With DFT-r2SCAN, we obtain for MgZnO2 (space group C2/m) (+3% biaxial strain in the (001) plane, other dimensions held) a harmonic mean of the directional hole effective masses of 1.074 m_0, an elastic strain energy of 21.28 meV/atom and an average in-plane stress (tensile positive) of 11.43 GPa.
Calculations on LuInSe2 (space group R3m) with PET-OMAD-S (machine-learned potential) yield a cell volume per atom of 26.1 Å^3/atom.
Calculations on Hf3BN2 (space group Immm) with DFT-r2SCAN yield a stiffness matrix element C11 of 468 GPa, a stiffness matrix element C12 of 111 GPa, a stiffness matrix element C13 of 139 GPa, a stiffness matrix element C22 of 518 GPa, a stiffness matrix element C23 of 102 GPa and a stiffness matrix element C33 of 474 GPa.
With DFT-r2SCAN, we obtain for MgHf2O5 (space group Cmcm) a theoretical band gap E_g of 5.42 eV.
With r²SCAN+U, we obtain for LaMnSbO6 (space group P312) (temp. 300 K) a lattice thermal conductivity of 8.6 W/m·K, a lattice thermal conductivity κ_pure of isotopically pure material of 8.6 W/m·K, a lattice thermal conductivity at a crystallite size of 100 nm of 5.9 W/m·K, a thermal diffusivity of the lattice of 3.7 mm²/s, a C_V per unit volume of 2.33 MJ/(m³ K) and an anharmonic phonon line width in % of frequency (heat-capacity-weighted average) of 0.97.
Calculations on CuAuZn4 (space group C2/m) with DFT-r2SCAN yield an ε′(633 nm) of -22 and an imaginary part of the dielectric function at 633 nm of 11.
With r²SCAN with HSE06 band edges, we obtain for the oxygen self-interstitial in BaGa2Ge2O8 (space group P21/c) a (-/2-) level relative to the valence band maximum of 3.45 eV and a (-/2-) level's depth below the conduction band minimum of 1.87 eV.
With DFT-r2SCAN, we obtain for Ti3Fe8Ge (space group R3m) a titanium 3d density of states at the Fermi energy per eV per titanium atom of 0.52, an iron 3d density of states at the Fermi energy per eV per iron atom of 0.45, a germanium 4s density of states at the Fermi energy per eV per germanium atom of 0.026 and a germanium 4p density of states at the Fermi energy per eV per germanium atom of 0.38.
Calculations on SrAu4In (space group F-43m) with DFT-r2SCAN yield a mean Bader atomic volume of strontium of 17.4 Å3, a mean Bader atomic volume of gold of 21.8 Å3 and a mean Bader atomic volume of indium of 23.2 Å3.
Calculations on Rb3NbPoSe3 (space group R3m) with r²SCAN+rVV10 yield an EFG tensor eigenvalue V_zz for Rb of -4.35 ×10²¹ V/m², a Rb-site field-gradient asymmetry parameter of 0.25, an absolute value of eQV_zz/h at the rubidium nucleus of 14.0 MHz, a highest pure quadrupole resonance frequency of rubidium of 7.09 MHz, an EFG tensor eigenvalue V_zz for Nb of 2.28 ×10²¹ V/m² and a Nb-site field-gradient asymmetry parameter of 0.00.
With TASK, we obtain for GeIF3 (space group Cmc21) (under 3 GPa) an electron effective mass of 0.80 m_0.
With r²SCAN+U+rVV10, we obtain for Ni(ClO4)2 (space group R-3) an energy barrier for interlayer sliding of 5.98 meV/Å² and an energy barrier for interlayer sliding at the more resistant gap if two exist of 5.98 meV/Å².
With DFT-r2SCAN, we obtain for Mg2In3Sn (space group Fmmm) an ε″ (interband, 0.5 eV) of 157, an ε″ (interband, 0.75 eV) of 99, an ε″ (interband, 1 eV) of 71, an ε″ (interband, 1.25 eV) of 51, an ε″ (interband, 1.5 eV) of 35 and an ε″ (interband, 2 eV) of 15.
Calculations on electrons in the conduction band of zirconium pentatelluride (ZrTe5) (space group Cm) with r²SCAN + SOC (remark: The undoped crystal's own electrons and holes change the coefficient by 10 μV/K or more up to 10¹⁸ per cm³ at 300 K, up to 10¹⁹ at 600 K and up to 10²⁰ at 900 K, and the second set's often at heavier doping and lower temperature too. Those values, of which some even have their sign reversed, hang on the gap, and on giving electrons and holes the same relaxation time. r2SCAN usually makes a gap too narrow. HSE06 gives these bands a gap of 0.29 eV) yield a Seebeck coefficient α for a doping density of 1e+18/cm³ at 600 K of -14 uV/K, a Seebeck coefficient α for a doping density of 1e+19/cm³ at 600 K of -208 uV/K, a Seebeck coefficient α for a doping density of 1e+20/cm³ at 600 K of -199 uV/K and a Seebeck coefficient α for a doping density of 1e+21/cm³ at 600 K of -85 uV/K.
Calculations on Ce2PdS4 (space group Fdd2) with DFT-r2SCAN yield a maximum integrated spin magnetization within an atomic sphere of 0.18 Bohr magnetons, a splitting between spin-up and spin-down bands averaged over the top 1 eV of filled states of 0.006 eV, a mean spin-splitting energy over the first 1 eV of the unoccupied bands of 0.008 eV and an altermagnetic stabilisation energy, min E_other − min E_AM of 0.0 meV per magnetic atom.
Calculations on Er2OS2 (space group P21/c) with DFT-r2SCAN yield a modulus of rigidity of 49.6 GPa, a modulus of elasticity in tension of 128 GPa, a Poisson coefficient of 0.29, a crystal density of 7.39 g/cc, a bulk modulus under hydrostatic loading of 101 GPa and an elastic anisotropy (universal index) of 0.24.
With DFT-r2SCAN, we obtain for N 1s in rock salt scandium mononitride (space group Fm-3m) (reference: TiN, in space group 225) a BE relative to the VBM of 395.03 eV, a binding energy shift ΔE_B of -2.14 eV, an initial-state component of the XPS chemical shift of -2.54 eV and a final-state relaxation component of ΔBE of 0.40 eV.
Calculations on YAg3Sc2S6 (space group C2/m) with DFT-r2SCAN yield an effective mass of electrons at an angle of 23° to [101] of 0.95 m_0, an electron effective mass along the b axis of 1.6 m_0 and an effective mass of electrons at an angle of 6° to [10−1] of 4.9 m_0.
With HSE06+D3, we obtain for CIN (space group R3m) a lowest zone-center optical phonon frequency (negative if imaginary) of 142.4 1/cm.
With r²SCAN+rVV10, we obtain for SrCuBi2 (space group P4/nmm) an unscreened Drude plasma energy of 4.87 eV, a minimum unscreened ħω_p over polarizations of 2.27 eV, a position of the lowest plasmon resonance of 2.29 eV, an optical transparency window width ΔE above the plasmon of 0.00 eV, a −Re(ε)/Im(ε) at a wavelength of 633 nm of 0.44 and a solar absorptivity of the opaque material of 39 %.
Calculations on Cs2ReF7 (space group C2/c) with DFT-HSE06 yield a theoretical band gap E_g of 3.61 eV.
With DFT-r2SCAN, we obtain for Ge3Si13 (space group P1) an electron effective mass of 0.29 m_0.
With PBEsol+DMFT, we obtain for FePt6Ni (space group P4/mmm) (-1% biaxial strain in the (001) plane) a maximum dynamically screened moment of a d shell in the paramagnetic state of 2.877 Bohr magnetons and a max. d-shell μ_inst of 3.034 Bohr magnetons.
With DFT-r2SCAN, we obtain for Hf2NiC (space group Cmcm) a density of states at the Fermi level with spin-orbit coupling of 0.40 per eV per atom and a cohesive energy including spin-orbit coupling of 6.81 eV per atom.